Crystal & Symmetry & Theory & Remark & Result \\
\hline
beta-PbF$_{2}$ & - & HSE06+D3 & - & magnetic moment 0.00 μB/formula unit \\
Rb2Ni2F9 & Cm & r2SCAN+U & the magnetic order is undecided & net moment 1.00 μB/formula unit \\
Hf1 Mn6 Sn6 & P6/mmm & LAK & other calculations of this phase find no net moment & net moment per formula unit 19.15 μB \\
Cu1 Na1 O2 & R$\bar{3}$m & r²SCAN & - & net magnetic moment 0.00 μB per formula unit \\
Br1 Cl3 La4 Sn2 & P3m1 & r2SCAN+rVV10 & - & net magnetic moment 0.00 μB per formula unit \\
Fe7 Ni3 & P4/mmm & r²SCAN & - & magnetic moment per formula unit 21.41 μB \\
Mg1 Ni1 Pd1 Zn1 & F$\bar{4}$3m & r²SCAN & - & total spin moment per formula unit 0.25 μB \\
Ca4 Fe2 K1 O11 Sb1 Ti1 & P2$_{1}$ & r²SCAN & - & net moment 0.00 μB/formula unit \\
P3 Sr3 V1 & Cmce & GGA-PBE & another spin order may be lower & total magnetic moment 1.00 μB per formula unit \\
Co1 Cu2 Mn1 O4 & I$\bar{4}$m2 & GGA-PBE & another spin order may be lower & net moment 4.55 μB/formula unit \\
Fe2Co7Ni & P3m1 & PW91 & another spin order may be lower & net moment 16.72 μB per formula unit \\
Fe6 Ge2 Si1 & P$\bar{6}$2m & LDA (VWN) & - & magnetic moment 11.73 μB/formula unit \\